Simulation summary

rhombohedral W$_{4}$C$_{3}$O$_{2}$ (01$\bar{1}$5) surface (R$\bar{3}$m)
functional: DFT (r2SCAN)
surface energy: 3.4 J/m²

Pd3AuBi2Sb6 (R-3)
functional: DFT (r2SCAN)
density of states at the Fermi level: 0.33 per eV per atom

monoclinic Mo$_{3}$VTeSSe$_{6}$ (Pm)
functional: rev-vdW-DF2
mean atomic volume: 21 A^3/atom

Pu2C3-type Y$_{2}$C$_{3}$
functional: r2SCAN + spin-orbit coupling
remark: The undoped crystal's own electrons and holes change the coefficient by 10 μV/K or more up to 10²¹ per cm³ at 300 K, up to 10²¹ at 600 K and up to 10²¹ at 900 K, and the second set's often at heavier doping and lower temperature too. Those values, of which some even have their sign reversed, hang on the overlap, and on giving electrons and holes the same relaxation time. r2SCAN can close a real gap. HSE06 gives these bands no gap
Seebeck coefficient S (undoped, DOS scattering, 300 K): -36 uV/K
Seebeck coefficient S (undoped, DOS scattering, 600 K): -55 uV/K
Seebeck coefficient S (undoped, DOS scattering, 900 K): -54 uV/K

tetragonal LaIrGe$_{3}$ (110) surface (I4mm)
functional: DFT (r2SCAN)
surface energy: 1.2 J/m²

C14 SrMg$_{2}$
functional: DFT (r2SCAN)
principal EFG component V$_{zz}$ at the Sr site: 1.36 ×10²¹ V/m²
quadrupole asymmetry parameter for strontium: 0.00
modulus of the strontium nuclear quadrupole coupling e²Qq/h: 10.1 MHz
max. NQR freq. (Sr): 1.68 MHz

In8AlGaAs10 (Cm), -2% uniaxial strain along [010]
functional: DFT-PBEsol
mean atomic volume: 27 A^3/atom

cubic PtSnTe (P2$_{1}$3)
functional: DFT (r2SCAN)
r2SCAN phonon thermal conductivity in the a direction at 300 K from Boltzmann transport theory: 9.81 W/m-K
κ$_{ph}$(300 K) parallel to b from the Peierls–Boltzmann equation at the r²SCAN level: 9.81 W/m-K
c-axis lattice thermal conductivity at 300 K from the Boltzmann transport equation with r2SCAN: 9.81 W/m-K
r2SCAN BTE mean free path Λ$_{50}$ at 50% thermal conductivity accumulation at 300 K: 97.3 nm
isotropic average of the lattice thermal conductivity tensor at 300 K without isotopic disorder (phonon Boltzmann equation, r2SCAN meta-GGA): 10.04 W/m-K
fractional four-phonon contribution to the inverse lifetime of heat-carrying phonons at 300 K from Boltzmann transport theory at the r2SCAN level: 3.9 %

Sr2Pt7GaP3 (I-4m2)
functional: DFT (r2SCAN)
modulus of the gallium nuclear quadrupole coupling e²Qq/h: 2.15 MHz
max. NQR freq. (Ga): 1.07 MHz

trigonal CsMo$_{3}$Br$_{3}$Cl$_{4}$ (P$\bar{3}$1c)
functional: r2SCAN+U+rVV10 shifted to the HSE06 gap
E$_{onset}$ (direct absorption, α = 1/μm): 3.87 eV
theoretical energy difference ΔE (absorption onset minus band gap): 0.01 eV
E$_{onset}$ (direct absorption, α = 10/μm): 3.90 eV
absorption coefficient at 589 nm from direct transitions: 0.00 per μm
ideal solar conversion efficiency of a 0.5 micron thick PV cell without phonon-assisted absorption: 0.1 %

CdSnP$_{2}$ chalcopyrite
functional: hybrid DFT (HSE06)
mean atomic volume: 25 A^3/atom

Zn2P2Se6 (R-3)
functional: r2SCAN + spin-orbit coupling
intrinsic σ/τ along the a axis at 900 K: 0.00036 ×10¹⁸ per Ω m s
intrinsic σ/τ along c at 900 K: 5.6e-05 ×10¹⁸ per Ω m s

Sc6FeSn2 (P-62m)
functional: DFT (r2SCAN)
worst-axis resistivity scaling figure of merit ρ$_{0}$ × λ: 163 ×10⁻¹⁶ Ω m²
current spin polarization: -36 %

rhombohedral ThAgPO (R$\bar{3}$m)
functional: DFT (r2SCAN)
modulus of elasticity in shear: 59 GPa
Young's modulus: 152 GPa

tetragonal KAuSe$_{2}$ (P4/mbm), T/K = 600
functional: r2SCAN+rVV10
frequency ω at which the normalized cumulative κ$_{L}$ of 100 nm grains reaches 50%: 52 cm-1
frequency ω at which the normalized cumulative κ$_{L}$ of 100 nm grains reaches 90%: 86 cm-1

tetragonal Sr$_{4}$ZnGa (P4/mmm)
functional: r2SCAN+rVV10
remark: metallic, and in good metals electrons carry most of the heat
ratio of bulk modulus to shear modulus: 1.48
longitudinal acoustic velocity: 3.31 km/s
transverse sound velocity: 1.97 km/s
mean sound velocity v$_{m}$: 2.19 km/s
Θ$_{D}$: 196 K
minimum lattice thermal conductivity κ$_{min}$: 0.37 W/m-K

RbHf6Si6Sb4Te2 (I4/mmm), (001) surface
functional: r2SCAN+rVV10
surface energy: 0.4 J/m²

orthorhombic CaNi$_{2}$In$_{3}$ (Cmcm)
functional: DFT (r2SCAN)
partial DOS of Ca 3d states at E$_{F}$ per eV and Ca atom: 0.29
partial DOS of Ni 3d states at E$_{F}$ per eV and Ni atom: 0.59
partial DOS of In 5s states at E$_{F}$ per eV and In atom: 0.043
partial DOS of In 5p states at E$_{F}$ per eV and In atom: 0.32

orthorhombic As$_{2}$Te$_{2}$Se (Immm)
functional: DFT (LDA)
formation energy: 0.0 eV atom⁻¹

Cu on 4H-SiC(000-1)
functional: r2SCAN with HSE06 band edges
remark: this method failed its lab check
barrier height Φ$_{Bn}$: 1.13 eV
barrier height Φ$_{Bp}$: 2.01 eV
measured: Cu on SiC (4H): Schottky barrier for electrons 1.8 eV (300 K, n-type, I-V); Cu on SiC (6H): Schottky barrier for holes 1.53 eV (single crystal, (0001) face, p-type, interface formed at 400 C, capacitance-voltage)

triclinic ZnScGaSe$_{3}$Te (P1), in the ZnAlGaSe$_{3}$Te lattice
functional: DFT-PBEsol
softest optical mode frequency at q = 0 (negative if unstable): 51.44 cm-1
orientationally averaged electronic relative permittivity ε$_{r}$,∞: 8.607
static refractive index n(0) averaged over directions: 2.934

orthorhombic CuPtGaO$_{4}$ (Imma)
functional: HSE06 + spin-orbit coupling
intrinsic σ/τ along the a axis at 900 K: 0.0020 ×10¹⁸ per Ω m s
relaxation-time-normalized electrical conductivity of the undoped crystal parallel to the b axis at 900 K: 0.0015 ×10¹⁸ per Ω m s
intrinsic σ/τ along c at 900 K: 0.0021 ×10¹⁸ per Ω m s

orthorhombic Ag$_{2}$HgGeTe$_{2}$Se$_{2}$ (Fmm2), n-type conduction
functional: r2SCAN + spin-orbit coupling
remark: The undoped crystal's own electrons and holes change the coefficient by 10 μV/K or more up to 10¹⁹ per cm³ at 300 K, up to 10¹⁹ at 600 K and up to 10²⁰ at 900 K, and the second set's often at heavier doping and lower temperature too. Those values hang on the overlap, and on giving electrons and holes the same relaxation time. r2SCAN can close a real gap. HSE06 gives these bands a gap of 0.20 eV
peak τ-scaled power factor σS²/τ at 300 K: 3.2 ×10¹⁰ W/(m K² s)
peak τ-scaled power factor σS²/τ at 600 K: 12 ×10¹⁰ W/(m K² s)
peak τ-scaled power factor σS²/τ at 900 K: 23 ×10¹⁰ W/(m K² s)

hexagonal LiAsF$_{6}$·3H$_{2}$O (P6$_{3}$mc)
functional: r2SCAN and r2SCAN+rVV10
remark: signs depend on the cell's orientation
linear electrooptic coefficient r33 (electronic only): 0.53 pm/V
linear electrooptic coefficient r13 (electronic only): 0.17 pm/V
linear electrooptic coefficient r51 (electronic only): 0.18 pm/V

C22H24N2O8 (P-1)
functional: r2SCAN+rVV10
N 2p PDOS per atom integrated over occupied states: 3.5
occupied N 2p band centre relative to the VBM: -4.28 eV

monoclinic FeNF$_{2}$ (40$\bar{1}$) surface (C2/m), terminated by F over Fe, from the bulk band edges
functional: r2SCAN+U+rVV10
surface electron affinity (EA): 2.6 eV

tetragonal Ba$_{2}$SrCr$_{2}$O$_{6}$ (I4/mmm)
functional: r2SCAN+U
VB1–VB2 splitting in the spin channel of the VBM: 0.10 eV

6H hexagonal perovskite Ba$_{3}$SrTa$_{2}$O$_{9}$, holes
functional: r2SCAN + spin-orbit coupling
remark: The holes are so heavy that they may hop rather than move in bands, which the calculation assumes
peak τ-scaled power factor σS²/τ at 300 K: 7.8 ×10¹⁰ W/(m K² s)
peak τ-scaled power factor σS²/τ at 600 K: 7.7 ×10¹⁰ W/(m K² s)
peak τ-scaled power factor σS²/τ at 900 K: 7.8 ×10¹⁰ W/(m K² s)

rhombohedral Sr$_{2}$BiI (R$\bar{3}$m)
functional: hybrid DFT (HSE06)
theoretical energy gap: 1.6 eV

tetragonal RhIr$_{2}$Ga$_{3}$ (P4/mmm)
functional: DFT (r2SCAN)
bulk modulus: 234 GPa

tetragonal AlNbO$_{4}$ (I4$_{1}$md), +1.5% shear, axes [001] and [100]
functional: DFT-PBEsol
softest optical mode frequency at q = 0 (negative if unstable): 65.80 cm-1

hexagonal Hf$_{2}$N$_{2}$Se (P6$_{3}$/mmc), interstitial hafnium (Hf$_\text{i}$)
functional: r2SCAN with HSE06 band edges
remark: further charges may be stable
zero-phonon line for electron capture in charge state +4: 0.90 eV
Franck–Condon shift for electron capture at charge +4: 0.33 eV
mean phonon energy E$_{ph}$ for capture of an electron by the +4 charge state: 48 meV
Huang–Rhys factor (lower bound) for electron capture in the +4 charge state: 6.9
classical ΔE$_{b}$ for nonradiative electron capture at charge +4: 0.25 eV
vertical emission energy for radiative electron capture by the +4 state: 0.57 eV